DFT results

## rhombohedral Rb2Pt3Tl5 (space group R-3m, rhombohedral)
r²SCAN results
unit cell volume (hexagonal axes): 877.2 Å³
number of formula units Z: 3

## rhombohedral Bi2Te3 (space group R-3m, rhombohedral)
PBEsol+D3(BJ) results
volume of the unit cell (hexagonal axes, Z = 3): 475.1 Å³
volume per atom: 31.68 Å³